fcc Ar was studied in vdW-DF3-opt2, where its cell volume V equals 141.4 Å³ and its number of atoms in the cell equals 4. C2H8FN4O4P [Cc, #9] was studied in r²SCAN+rVV10, where its unit cell volume (Z = 4) equals 717.6 Å³. Sc2AlGaO6 [R3, #146] was studied in MACE-MPA-0 (machine-learned potential), where its unit cell volume (hexagonal axes, 30 atoms) equals 319.6 Å³. BaCo3Cu2 [P6/mmm, #191] was studied in HSE06, where its unit cell volume equals 103.2 Å³ and its number of atoms in the cell equals 6. Within SevenNet-0 (machine-learned potential), Ga4Al2PSb5 [P3m1, #156] is found to have a cell volume of 342.8 Å³ and a number of formula units Z of 1. Within GGA-PBEsol, Sc2Ti6AsP3 [Amm2, #38] is found to have a unit cell volume of 370.8 Å³ and a number of formula units Z of 2. α-MnTe was studied in GGA-PBE (remark: not the ground state), where its unit cell volume equals 91.07 Å³, its number of formula units Z equals 2 and its volume per atom equals 22.77 Å³. CsCl-type FeAl was studied in EAM (force field), where its volume of the unit cell equals 26.91 Å³, its number of atoms in the cell equals 2 and its volume per atom equals 13.45 Å³. Within SevenNet-0 (machine-learned potential), LaTaO4 [P2/c, #13] is found to have a unit cell volume of 169.1 Å³ and a number of formula units Z of 2. LaYMgO4 [P4/nmm, #129] was studied in r²SCAN, where its volume of the conventional unit cell (14 atoms) equals 184.0 Å³. MnFe5Ge3 [P-31m, #162] was studied in r²SCAN, where its unit cell volume (Z = 2) equals 226.3 Å³. Within rev-vdW-DF2, As [Imma, #74] is found to have a volume of the conventional unit cell of 87.06 Å³, a number of atoms in the cell of 4 and a volume per atom of 21.77 Å³.